crystal, space group, theory, net magnetic moment μ [Bohr magnetons per atom]
TiMnRuGa, F-43m, r2SCAN+rVV10, 0.0